Computed values

PdCd [Pm-3m]
functional: hybrid DFT (HSE06)
unit cell volume (2 atoms): 34.35 Å³
volume per atom: 17.18 Å³

NiAs-type AsTi
functional: DFT (r2SCAN)
unit cell volume: 70.48 Å³
number of atoms in the cell: 4
volume per atom: 17.62 Å³